DFT results

According to r2SCAN with HSE06 band edges, a vacant Li site (Va_Li) in cation-ordered rock-salt trilithium niobate (at the chemical potential limit most favorable to the defect) has a defect formation energy at the valence band maximum (q = +2) of 0.76 eV, a defect formation energy at the valence band maximum (q = 0) of 2.16 eV and a defect formation energy at the valence band maximum (q = -1) of 3.33 eV.